Computed values

tetragonal Bi4Sc3ZrCd4 (I-42m)
functional: r2SCAN
cell volume (24 atoms): 628.3 Å³

ZrNb2CN2 (P3m1)
functional: LDA
volume of the unit cell (Z = 1): 66.73 Å³

In2Ga5AlN8 (P3m1)
functional: MS0
cell volume (16 atoms): 196.2 Å³

TiPdSi2 (P21/m)
functional: PBE
unit-cell volume: 121.4 Å³
number of atoms in the cell: 8

monoclinic SiGe (Cm)
functional: GFN1-xTB (tight binding)
unit-cell volume: 554.0 Å³
number of formula units Z: 12
volume per atom: 23.08 Å³

Pb2ZrTiO6 (P4/mmm)
functional: TM
cell volume (10 atoms): 134.0 Å³
volume per atom: 13.40 Å³

hexagonal CuCaAs (P-62m)
functional: rMS-RPBEl
volume of the conventional unit cell: 173.4 Å³
number of atoms in the cell: 9

Sc2TiCoPd8 (P4/mmm)
functional: r2SCAN
unit cell volume: 181.7 Å³
number of formula units Z: 1
volume per atom: 15.14 Å³

tetragonal Rb2Cs2OI2 (I4/mmm)
functional: r2SCAN+D3(BJ)-ATM
volume of the conventional unit cell: 594.3 Å³
number of atoms in the cell: 14

hexagonal Mn2CaAs2 (P6_3/mmc)
functional: r2SCAN
volume of the unit cell (Z = 2): 216.4 Å³

tetragonal PbCsClBr2 (P4/mmm)
functional: LDA
cell volume: 184.5 Å³
number of formula units Z: 1

tetragonal PdCo2Mn (P4mm)
functional: PET-OMat-S (machine-learned potential)
cell volume V (4 atoms): 51.25 Å³
volume per atom: 12.81 Å³

orthorhombic ordered MgTe0.5S0.5 (Cmmm)
functional: PET-MAD-S 1.6+D3(BJ) (machine-learned potential)
volume of the conventional unit cell (16 atoms): 455.4 Å³
volume per atom: 28.46 Å³

orthorhombic GaSc3N4 (Cmmm)
functional: PET-OMAD-S (machine-learned potential)
unit cell volume: 171.9 Å³
number of formula units Z: 2

tetragonal Hf3SiO8 (I-42m)
functional: HISS+SOC
cell volume: 250.6 Å³
number of atoms in the cell: 24

orthorhombic PBrCl2 (Pnma)
functional: PBE+D3
volume of the conventional unit cell: 477.9 Å³
number of atoms in the cell: 16